* In1 La2 Pt4 Si3 (P-4m2), neutral Si monovacancy (V_Si) (4-fold site), 30-atom cell, from the pure elements: r2SCAN+SOC (remark: doubtful: it includes the strain energy of another functional's geometry) ΔEf 1.45 eV
* ordered Ga2.5Al0.5N2P (P3), neutral P monovacancy (V_P) (next to 4 Ga), 36-atom cell, from the pure elements: HSE06 (remark: doubtful: it includes the strain energy of another functional's geometry) ΔEf 2.73 eV
* TaRhCu4 (F-43m), neutral Cu-on-Ta antisite, 24-atom cell, from the pure elements: PBEsol ΔEf 1.96 eV
* Ir2 Mn1 V1 (P4/mmm), neutral antisite Ir on the vanadium sublattice (Ir_V), 32-atom cell, from the pure elements: PBEsol (remark: doubtful) ΔEf 1.32 eV
* Fe1 Ni3 Pt4 (P4mm), neutral antisite Fe on the Pt sublattice (Fe_Pt) (next to 4 Fe, 4 Ni and 4 Pt), 32-atom cell, from the pure elements: TM (remark: doubtful: it includes the strain energy of another functional's geometry) ΔEf 0.17 eV
* antifluorite dimagnesium carbide, neutral C monovacancy (V_C), C-rich: r2SCAN ΔEf 2.07 eV
* Hf12 N7 Zr1 (R-3), neutral N monovacancy (V_N), site 18f at 0.05 0.87 0.83, N-rich: r2SCAN ΔEf 3.73 eV
* Nb3 Si4 Ti3 (Amm2), neutral Si monovacancy (V_Si) (site 3 of 3), 30-atom cell, from the pure elements: PBEsol ΔEf 3.64 eV